Simulation summary

1. tetragonal Ca$_3$CdS$_4$ (No. 123): r2SCAN energy above hull 34 meV/atom, cohesive energy 4.41 eV/atom, density 3.34 g/cm³
2. triclinic Cs$_2$V$_2$O(PO$_4$)$_2$ (No. 2): r2SCAN+U energy above hull 52 meV/atom, density 3.62 g/cm³
3. RbPbTmBr6 (P312): r2SCAN+rVV10 (remark: 4f levels left out) energy above hull 28 meV/atom, density 4.55 g/cm³, formation energy with spin-orbit coupling -1.705 eV/atom
4. rhombohedral Rb$_2$ErInI$_6$ (No. 148): r2SCAN+rVV10 (remark: 4f levels left out) energy above hull 34 meV/atom, density 4.43 g/cm³, formation energy with spin-orbit coupling -1.388 eV/atom
5. monoclinic LaCuMgSe$_3$ (No. 11): r2SCAN energy above hull 12 meV/atom, cohesive energy 4.36 eV/atom, density 5.58 g/cm³
6. trigonal AgScS$_2$ (No. 156): r2SCAN energy above hull 0.0 meV/atom, cohesive energy 4.63 eV/atom, density 4.31 g/cm³
7. hexagonal FrSnAs (No. 186): r2SCAN+rVV10 energy above hull 12 meV/atom, density 6.35 g/cm³, formation energy with spin-orbit coupling -0.458 eV/atom
8. rhombohedral AgScSeS (No. 160): r2SCAN energy above hull 16 meV/atom, cohesive energy 4.45 eV/atom, density 4.90 g/cm³
9. orthorhombic K$_2$PdICl$_3$ (No. 38): r2SCAN+rVV10 energy above hull 35 meV/atom, cohesive energy 3.17 eV/atom, density 3.28 g/cm³, formation energy with spin-orbit coupling -1.504 eV/atom
10. orthorhombic KCeNiS$_3$ (No. 63): r2SCAN energy above hull 40 meV/atom, cohesive energy 4.62 eV/atom, density 3.82 g/cm³
11. orthorhombic MgVO$_3$ (No. 63): r2SCAN+U energy above hull 0.0 meV/atom, density 2.95 g/cm³
12. tetragonal SrBr$_2$ (No. 85): r2SCAN+rVV10 energy above hull 0.0 meV/atom, cohesive energy 4.06 eV/atom, density 4.33 g/cm³ [observed: cohesive energy 263.6 kcal/mol, density 4.2 g/cm³ (297 K)]
13. CoFeAlO4 (P41): r2SCAN+U energy above hull 20 meV/atom, density 4.89 g/cm³
14. monoclinic Ti$_3$V$_5$O$_{16}$ (No. 8): r2SCAN+U energy above hull 124 meV/atom, density 4.14 g/cm³
15. AgSnCl6 (C2/m): r2SCAN+rVV10 energy above hull 2 meV/atom, cohesive energy 2.77 eV/atom, density 3.60 g/cm³, formation energy with spin-orbit coupling -0.951 eV/atom
16. rhombohedral TlScS$_2$ (No. 166): r2SCAN energy above hull 0.0 meV/atom, cohesive energy 4.60 eV/atom, density 5.59 g/cm³, formation energy with spin-orbit coupling -1.553 eV/atom
17. monoclinic Na$_4$SrSi$_2$Te$_6$ (No. 5): r2SCAN+rVV10 energy above hull 0.0 meV/atom, cohesive energy 3.34 eV/atom, density 4.12 g/cm³, formation energy with spin-orbit coupling -0.935 eV/atom
18. monoclinic IBrCl$_5$ (No. 5): r2SCAN+rVV10 energy above hull 57 meV/atom, cohesive energy 1.57 eV/atom, density 2.85 g/cm³, formation energy with spin-orbit coupling -0.211 eV/atom
19. trigonal KNaOsBr$_6$ (No. 163): r2SCAN+rVV10 energy above hull 64 meV/atom, cohesive energy 3.09 eV/atom, density 4.22 g/cm³, formation energy with spin-orbit coupling -0.927 eV/atom
20. Cs3Gd2Cl9 (R-3c): r2SCAN+rVV10 energy above hull 1 meV/atom, cohesive energy 4.22 eV/atom, density 3.88 g/cm³
21. KWO(P2O7) (P21/c): r2SCAN+U energy above hull 0.0 meV/atom, density 3.95 g/cm³
22. cubic Ba$_2$VH$_6$ (No. 225): r2SCAN energy above hull 0.0 meV/atom, cohesive energy 3.12 eV/atom, density 4.14 g/cm³
23. triclinic Ba$_4$Y$_3$F$_{17}$ (No. 1): r2SCAN energy above hull 0.0 meV/atom, cohesive energy 5.85 eV/atom, density 5.27 g/cm³
24. Rb3Ca2NpS6 (C2/m): r2SCAN+rVV10 energy above hull 18 meV/atom, cohesive energy 4.39 eV/atom, density 3.87 g/cm³, formation energy with spin-orbit coupling -1.872 eV/atom